Computed values

Within DFT-PBE, Ta2VNbO10 (space group Amm2, No. 38) is found to have a unit cell volume of 468.6 Å³ and a number of formula units Z of 2. Cd2SeTe (space group P-6m2) was studied in DFT-PBE, where its unit cell volume (4 atoms) equals 106.4 Å³ and its volume per atom equals 26.61 Å³. Ba2MoSnAs4 (space group P42/mcm, No. 132) was studied in DFT (r2SCAN), where its unit cell volume equals 462.7 Å³, its number of formula units Z equals 2 and its volume per atom equals 28.92 Å³. Within hybrid DFT (HSE06), Y2ScInN4 (space group P4/mmm) is found to have a unit cell volume of 106.6 Å³ and a number of formula units Z of 1.